Q: What does r2SCAN+rVV10 with HSE06 band edges give for PtSeS on PdSe2?
A: The conduction band offset ΔEc (positive if lower in PdSe2) is -0.726 eV.

Q: What does r2SCAN+rVV10 with HSE06 band edges give for 1L-Cu2WS4/1L-MoTe2?
A: The conduction band offset ΔEc (positive if lower in MoTe2) is -0.085 eV.

Q: What does r2SCAN+rVV10 with HSE06 band edges give for 1L-Mo0.75W0.25Se2/1L-MoSeTe?
A: The conduction band offset ΔEc (positive if lower in MoSeTe) is -0.292 eV.

Task: estimate the r2SCAN+rVV10 with HSE06 band edges result for 1L-PtSeS/1L-MoTe2.
Answer: conduction band offset ΔEc (positive if lower in MoTe2) -0.698 eV

Q: What does r2SCAN+rVV10 with HSE06 band edges give for 1L-Ca(OH)2/1L-WTe2?
A: The conduction band offset ΔEc (positive if lower in WTe2) is 2.53 eV.

Q: What does r2SCAN+rVV10 with HSE06 band edges give for 1L-HfNI/1L-In2Se3-tet?
A: The conduction band offset ΔEc (positive if lower in In2Se3-tet) is 0.110 eV.

Q: What does r2SCAN+rVV10 with HSE06 band edges give for 1L-SnS2/1L-In2Se3-oct?
A: The conduction band offset ΔEc (positive if lower in In2Se3-oct) is 0.465 eV.

Task: estimate the r2SCAN+rVV10 with HSE06 band edges result for WS2 on TiNBr.
Answer: conduction band offset ΔEc (positive if lower in TiNBr) 1.54 eV

Task: estimate the r2SCAN+rVV10 with HSE06 band edges result for 1L-BN/1L-MoSi2N4.
Answer: conduction band offset ΔEc (positive if lower in MoSi2N4) 2.52 eV